We ran MACE-MPA-0 (machine-learned potential) on Ag5Pt (space group Pmmm) and found that its unit cell volume is 104.7 Å³ and its number of atoms in the cell is 6.

We ran GAM on In₃GaSe₄ (space group Pm-3m) and found that its cell volume V is 219.9 Å³, its number of formula units Z is 1 and its volume per atom is 27.48 Å³.

When Ta₃NbRu₄ (space group Pmmm) is calculated with PBEsol, the unit-cell volume is 124.2 Å³ and the number of formula units Z is 1.

When Pd8Ge (space group I4/mmm) is calculated with HSE12, the volume of the conventional unit cell is 265.4 Å³ and the number of formula units Z is 2.

We ran HSE06 on Ti₄Cr (space group I4/m) and found that its cell volume V (Z = 2) is 160.8 Å³.

We ran PBEsol on Zn₂C (space group Pnnm) and found that its unit cell volume is 73.18 Å³, its number of atoms in the cell is 6 and its volume per atom is 12.20 Å³.

When Sr₅Fe₂Cr₃O₁₄ (space group P-3m1) is calculated with PBE+U, the unit cell volume (24 atoms) is 328.3 Å³.

We ran r2SCAN+U on Na₂AgCu₃O₆ (space group C2/m) and found that its unit cell volume (Z = 2) is 277.2 Å³ and its volume per atom is 11.55 Å³.

We ran r2SCAN on Mg₂CdZn₂S₅ (space group R3m) and found that its conventional cell volume (hexagonal axes) is 657.5 Å³ and its number of formula units Z is 3.

We ran r2SCAN on HgMoO₄ (space group C2/c) and found that its cell volume V (Z = 4) is 330.7 Å³.

When TaTi3Si2Ge2 (space group Pm) is calculated with r2SCAN+D3(BJ), the unit-cell volume (8 atoms) is 121.2 Å³ and the volume per atom is 15.16 Å³.

When AgPbF₃ (space group R3c) is calculated with r2SCAN, the unit cell volume (hexagonal axes, Z = 6) is 477.6 Å³.

When Ga₃AlSb₂PN (space group Pm) is calculated with r2SCAN+SOC, the unit cell volume is 167.1 Å³ and the number of formula units Z is 1.

We ran HSE06 on Sn₂STe (space group R-3m) and found that its unit cell volume (hexagonal axes) is 673.5 Å³, its number of formula units Z is 6 and its volume per atom is 28.06 Å³.

When Ba₂NbPbO₆ (space group P4/mmm) is calculated with PBE, the unit cell volume (Z = 1) is 159.8 Å³.

When ordered AlAs₀.₅Sb₀.₅ (space group P3m1) is calculated with PBEsol, the volume of the unit cell (4 atoms) is 104.1 Å³.

We ran r2SCAN+U on MnMo2O7 (space group R-3) and found that its unit cell volume (hexagonal axes) is 589.2 Å³ and its number of formula units Z is 3.

We ran HSE06 on CaTh₂O₅ (space group P2₁/c) and found that its volume of the unit cell is 474.2 Å³, its number of formula units Z is 4 and its volume per atom is 14.82 Å³.

When InB₃As₂Sb₂ (space group R3m) is calculated with HISS, the unit-cell volume (hexagonal axes) is 452.0 Å³ and the number of atoms in the cell is 24.

When LiCe3Pu3S8 (space group R-3m) is calculated with r2SCAN, the cell volume (hexagonal axes) is 1103 Å³ and the number of formula units Z is 3.

When Nb₃W₅ (space group Cmmm) is calculated with SCAN, the unit cell volume (16 atoms) is 261.6 Å³.

We ran LDA on W₂Ru (space group I4/mmm) and found that its unit cell volume (6 atoms) is 89.11 Å³.

When CuZnPdO₄ (space group Imma) is calculated with r2SCAN, the cell volume is 305.2 Å³ and the number of formula units Z is 4.

When BaSc₂(P₂O₇)₂ (space group P-1) is calculated with r2SCAN, the unit cell volume (21 atoms) is 303.2 Å³.